InZnAuSc (#216) by WC => DOS within ~0.2 eV of EF 0.337 states/eV per atom, mean magnitude of the group velocity on the Fermi surface 7.684 10⁵ m/s
Mo₂V₃NbSi₂ (#25), [010] axis strained uniaxially by +1.5% by rev-vdW-DF2 => DOS within ~0.2 eV of EF 0.707 states/eV per atom
CoLa (#194), +1% biaxial strain in (0001), no Poisson relaxation by PBEsol+SOC => DOS within ~0.2 eV of EF 0.698 states/eV per atom, largest local magnetic moment (spin contribution) 0.718 Bohr magnetons, max. abs. orbital moment on a single atom 0.028 Bohr magnetons
RhTi₂ (#139), [001] axis strained uniaxially by -2% by revTPSS => DOS within ~0.2 eV of EF 0.478 states/eV per atom, mean magnitude of the group velocity on the Fermi surface 4.013 10⁵ m/s, strain energy Es 4.414 meV per atom, uniaxial normal stress (compression negative) -3.920 GPa